First-principles data

Q: What does r2SCAN with spin–orbit coupling give for electrons in the conduction band of PON (Cc)?
A: The absolute Seebeck coefficient S(T = 300 K) at doping level N = 1e+18 cm⁻³ is -508 μV/K, the absolute Seebeck coefficient S(T = 300 K) at doping level N = 1e+19 cm⁻³ is -312 μV/K, the absolute Seebeck coefficient S(T = 300 K) at doping level N = 1e+20 cm⁻³ is -135 μV/K and the absolute Seebeck coefficient S(T = 300 K) at doping level N = 1e+21 cm⁻³ is -39 μV/K.